Computed values

Compound & Space group & Functional & Remark & Result \\
\hline
D022 TaPd3 & I4/mmm & DFT (r2SCAN) & - & upper limit of the phonon spectrum 232 1/cm; mean vibrational frequency 144 1/cm; Θ$_D$ from the first moment of the phonon DOS 276 K; largest phonon band gap 0 1/cm; ZPE 26.7 meV/atom; specific heat at constant volume at 298 K 0.191 J g⁻¹ K⁻¹ \\
Si$_2$Te$_3$ & P$\bar{3}$1m & r²SCAN+rVV10 & - & upper limit of the phonon spectrum 492 1/cm; mean vibrational frequency 162 1/cm; Θ$_D$ from the first moment of the phonon DOS 312 K; largest phonon band gap 128 1/cm; ZPE 30.2 meV/atom; specific heat at constant volume at 298 K 0.265 J g⁻¹ K⁻¹ \\
Rb$_2$Sn$_2$O$_3$ & R$\bar{3}$m & DFT (r2SCAN) & - & upper limit of the phonon spectrum 730 1/cm; highest Γ-point LO phonon wavenumber 730 1/cm; mean vibrational frequency 204 1/cm; Θ$_D$ from the first moment of the phonon DOS 391 K; largest phonon band gap 234 1/cm; ZPE 37.9 meV/atom \\
FeMo$_3$S$_4$ & P$\bar{1}$ & DFT (r2SCAN) & - & upper limit of the phonon spectrum 410 1/cm; highest Γ-point LO phonon wavenumber 410 1/cm; mean vibrational frequency 249 1/cm; Θ$_D$ from the first moment of the phonon DOS 477 K; largest phonon band gap 11 1/cm; ZPE 46.2 meV/atom \\
C$_4$H$_{14}$F$_5$InN$_2$ & Ibam & r²SCAN+rVV10 & - & upper limit of the phonon spectrum 3495 1/cm; highest Γ-point LO phonon wavenumber 3495 1/cm \\
C4H6ClN3Zn & P21/c & r²SCAN+rVV10 & - & upper limit of the phonon spectrum 3140 1/cm; mean vibrational frequency 1049 1/cm; Θ$_D$ from the first moment of the phonon DOS 2012 K; largest phonon band gap 1465 1/cm; ZPE 195.1 meV/atom; specific heat at constant volume at 298 K 0.818 J g⁻¹ K⁻¹ \\
Mg$_6$ZrS$_8$ & Fm$\bar{3}$m & DFT (r2SCAN) & - & upper limit of the phonon spectrum 389 1/cm; highest Γ-point LO phonon wavenumber 389 1/cm; mean vibrational frequency 221 1/cm; Θ$_D$ from the first moment of the phonon DOS 423 K; largest phonon band gap 0 1/cm; ZPE 41.0 meV/atom \\
Rb2MnO3 & Cmcm & r²SCAN+U & - & upper limit of the phonon spectrum 717 1/cm; highest Γ-point LO phonon wavenumber 717 1/cm; mean vibrational frequency 272 1/cm; Θ$_D$ from the first moment of the phonon DOS 523 K; largest phonon band gap 25 1/cm; ZPE 50.7 meV/atom \\
Cu$_3$POSe$_3$ & Cm & DFT (r2SCAN) & - & upper limit of the phonon spectrum 1019 1/cm; highest Γ-point LO phonon wavenumber 1019 1/cm; mean vibrational frequency 205 1/cm; Θ$_D$ from the first moment of the phonon DOS 393 K; largest phonon band gap 565 1/cm; ZPE 38.1 meV/atom \\
LaC2IO6 & C2/c & DFT (r2SCAN) & - & upper limit of the phonon spectrum 1683 1/cm; highest Γ-point LO phonon wavenumber 1652 1/cm; mean vibrational frequency 516 1/cm; Θ$_D$ from the first moment of the phonon DOS 989 K; largest phonon band gap 290 1/cm; ZPE 95.9 meV/atom \\
L12 NbRu$_3$ & - & DFT (r2SCAN) & - & upper limit of the phonon spectrum 220 1/cm; mean vibrational frequency 154 1/cm; Θ$_D$ from the first moment of the phonon DOS 295 K; largest phonon band gap 0 1/cm; ZPE 28.6 meV/atom; specific heat at constant volume at 298 K 0.240 J g⁻¹ K⁻¹ \\
A15 Ta$_3$Sb & - & DFT (r2SCAN) & - & upper limit of the phonon spectrum 227 1/cm; mean vibrational frequency 142 1/cm; Θ$_D$ from the first moment of the phonon DOS 273 K; largest phonon band gap 0 1/cm; ZPE 26.4 meV/atom; specific heat at constant volume at 298 K 0.144 J g⁻¹ K⁻¹ \\
Y$_5$Al$_3$C$_4$ & P4/mbm & DFT (r2SCAN) & - & upper limit of the phonon spectrum 594 1/cm; mean vibrational frequency 290 1/cm; Θ$_D$ from the first moment of the phonon DOS 556 K; largest phonon band gap 71 1/cm; ZPE 53.9 meV/atom; specific heat at constant volume at 298 K 0.434 J g⁻¹ K⁻¹ \\
elpasolite K$_2$NaCrF$_6$ & - & r²SCAN+U & has imaginary modes & upper limit of the phonon spectrum 612 1/cm; highest Γ-point LO phonon wavenumber 611 1/cm \\
GdPS & Pnma & DFT (r2SCAN) & may be too low, without LO-TO splitting & upper limit of the phonon spectrum 429 1/cm \\
La$_2$AgGaSe$_5$ & Cmc2$_1$ & r²SCAN+rVV10 & - & upper limit of the phonon spectrum 276 1/cm; highest Γ-point LO phonon wavenumber 276 1/cm; mean vibrational frequency 124 1/cm; Θ$_D$ from the first moment of the phonon DOS 239 K; largest phonon band gap 15 1/cm; ZPE 23.1 meV/atom \\
Cs$_2$SrPuO$_6$ & Fm$\bar{3}$m & DFT (r2SCAN) & - & upper limit of the phonon spectrum 715 1/cm; mean vibrational frequency 243 1/cm; Θ$_D$ from the first moment of the phonon DOS 467 K; largest phonon band gap 66 1/cm; ZPE 45.3 meV/atom; specific heat at constant volume at 298 K 0.310 J g⁻¹ K⁻¹ \\
cubic Na$_3$Bi & - & r²SCAN+rVV10 & may be too low, without LO-TO splitting & upper limit of the phonon spectrum 201 1/cm \\
Zn$_3$CoO$_4$ & Pmn2$_1$ & r²SCAN+U & - & upper limit of the phonon spectrum 569 1/cm; highest Γ-point LO phonon wavenumber 553 1/cm; mean vibrational frequency 319 1/cm; Θ$_D$ from the first moment of the phonon DOS 611 K; largest phonon band gap 114 1/cm; ZPE 59.3 meV/atom \\
BaSr$_2$Ca$_2$F$_{10}$ & I4/mmm & DFT (r2SCAN) & - & upper limit of the phonon spectrum 425 1/cm; highest Γ-point LO phonon wavenumber 425 1/cm; mean vibrational frequency 222 1/cm; Θ$_D$ from the first moment of the phonon DOS 425 K; largest phonon band gap 0 1/cm; ZPE 41.2 meV/atom \\
KTlBr$_4$ & Pnna & r²SCAN+rVV10 & - & upper limit of the phonon spectrum 210 1/cm; highest Γ-point LO phonon wavenumber 210 1/cm; mean vibrational frequency 91 1/cm; Θ$_D$ from the first moment of the phonon DOS 174 K; largest phonon band gap 40 1/cm; ZPE 16.8 meV/atom \\
SrO3 & Aea2 & DFT (r2SCAN) & - & upper limit of the phonon spectrum 917 1/cm; mean vibrational frequency 329 1/cm; Θ$_D$ from the first moment of the phonon DOS 632 K; largest phonon band gap 175 1/cm; ZPE 61.2 meV/atom; specific heat at constant volume at 298 K 0.580 J g⁻¹ K⁻¹ \\
CaCuO$_2$ & Cmcm & DFT (r2SCAN) & - & upper limit of the phonon spectrum 662 1/cm; highest Γ-point LO phonon wavenumber 660 1/cm; mean vibrational frequency 305 1/cm; Θ$_D$ from the first moment of the phonon DOS 584 K; ZPE 56.6 meV/atom \\
BaNi$_{12}$B$_6$ & R$\bar{3}$m & DFT (r2SCAN) & - & upper limit of the phonon spectrum 613 1/cm; mean vibrational frequency 299 1/cm; Θ$_D$ from the first moment of the phonon DOS 574 K; largest phonon band gap 137 1/cm; ZPE 55.7 meV/atom; specific heat at constant volume at 298 K 0.430 J g⁻¹ K⁻¹ \\
MnP-type PdSn & - & DFT (r2SCAN) & - & upper limit of the phonon spectrum 190 1/cm; mean vibrational frequency 123 1/cm; Θ$_D$ from the first moment of the phonon DOS 236 K; largest phonon band gap 0 1/cm; ZPE 22.9 meV/atom; specific heat at constant volume at 298 K 0.214 J g⁻¹ K⁻¹ \\
V$_3$O$_5$F & Pmn2$_1$ & r²SCAN+U & - & upper limit of the phonon spectrum 766 1/cm; highest Γ-point LO phonon wavenumber 765 1/cm; mean vibrational frequency 377 1/cm; Θ$_D$ from the first moment of the phonon DOS 724 K; largest phonon band gap 0 1/cm; ZPE 70.2 meV/atom \\
CsLiCl$_2$ & C2/c & r²SCAN+rVV10 & - & upper limit of the phonon spectrum 437 1/cm; highest Γ-point LO phonon wavenumber 437 1/cm; mean vibrational frequency 168 1/cm; Θ$_D$ from the first moment of the phonon DOS 322 K; largest phonon band gap 109 1/cm; ZPE 31.2 meV/atom \\
Co$_2$GeS$_4$ & Fd$\bar{3}$m & DFT (r2SCAN) & - & upper limit of the phonon spectrum 341 1/cm; mean vibrational frequency 224 1/cm; Θ$_D$ from the first moment of the phonon DOS 430 K; largest phonon band gap 0 1/cm; ZPE 41.7 meV/atom; specific heat at constant volume at 298 K 0.493 J g⁻¹ K⁻¹ \\
ScGa$_2$ & Imma & DFT (r2SCAN) & - & upper limit of the phonon spectrum 258 1/cm; mean vibrational frequency 163 1/cm; Θ$_D$ from the first moment of the phonon DOS 314 K; largest phonon band gap 0 1/cm; ZPE 30.4 meV/atom; specific heat at constant volume at 298 K 0.383 J g⁻¹ K⁻¹ \\
Ba$_3$Ru$_2$IrO$_9$ & R$\bar{3}$m & DFT (r2SCAN) & has imaginary modes; may be too low, without LO-TO splitting & upper limit of the phonon spectrum 637 1/cm \\
Mg$_3$ZnO$_4$ & P$\bar{4}$3m & DFT (r2SCAN) & - & upper limit of the phonon spectrum 690 1/cm; highest Γ-point LO phonon wavenumber 690 1/cm; mean vibrational frequency 385 1/cm; Θ$_D$ from the first moment of the phonon DOS 739 K; largest phonon band gap 0 1/cm; ZPE 71.7 meV/atom \\
CoAl$_2$O$_4$ & Fd$\bar{3}$m & r²SCAN+U & - & upper limit of the phonon spectrum 813 1/cm; highest Γ-point LO phonon wavenumber 808 1/cm; mean vibrational frequency 451 1/cm; Θ$_D$ from the first moment of the phonon DOS 865 K; largest phonon band gap 0 1/cm; ZPE 83.9 meV/atom \\